First-principles data

At the r2SCAN+rVV10 level, Cr(110) on AlN(10−10) (wurtzite structure) shows a film–substrate separation of 2.04 Å.